Calculated properties

formula, space group, method, result
Cs2PtTe2S, "P-1, triclinic", r²SCAN+rVV10, conventional cell volume (Z = 2) 433.6 Å³
Li2Mn3F12, "P-1, triclinic", r²SCAN+U, conventional cell volume 202.5 Å³; number of formula units Z 1